Calculated properties

CrRh3Zn2 (space group P4/mmm)
functional: GGA-PBEsol
calculated bandgap energy: 0.0 eV

Mg3Y3Zn2Al (space group P-62m), (10-10) surface, 19.7 Å film
functional: r²SCAN
calculated bandgap energy: 0.0 eV

TiIrP (space group F-43m)
functional: r²SCAN
calculated bandgap energy: 1.2 eV

ScOsO4 (space group I4_1md)
functional: HSE
calculated bandgap energy: 1.6 eV

PbUF6 (space group Fm-3m)
functional: HSE
calculated bandgap energy: 3.6 eV

ScY6GaN8 (space group P3m1)
functional: GGA-PBEsol
calculated bandgap energy: 1.0 eV

Sr2Zn2SnSi (space group P-6m2)
functional: r²SCAN
calculated bandgap energy: 0.0 eV

Co2Sc2Se5 (space group Cmc2_1)
functional: r²SCAN+rVV10
calculated bandgap energy: 0.8 eV

Ba2Ag3Te4 (space group Cmce)
functional: HSE
calculated bandgap energy: 0.0 eV

TaNbAgS4 (space group P3m1), nanosheet, 2 layers thick
functional: r²SCAN+D3(BJ)-ATM
calculated bandgap energy: 0.0 eV

AgAlSiSe4 (space group I-4)
functional: HSE
calculated bandgap energy: 3.1 eV

BaFe8As4 (space group I4/m)
functional: r²SCAN
calculated bandgap energy: 0.0 eV

scheelite-type BaWO4 (space group I41/a), +4.5% shear strain between [001] and [110]
functional: r²SCAN
calculated bandgap energy: 5.1 eV

ScSe4 (space group P4/mcc)
functional: HSE12s
calculated bandgap energy: 0.0 eV

Na2MnSc2S6 (space group C2/m)
functional: HSE
calculated bandgap energy: 1.0 eV

tellurium pentoxide (space group P2_1)
functional: GW (G₀W₀@r²SCAN)
calculated bandgap energy: 3.8 eV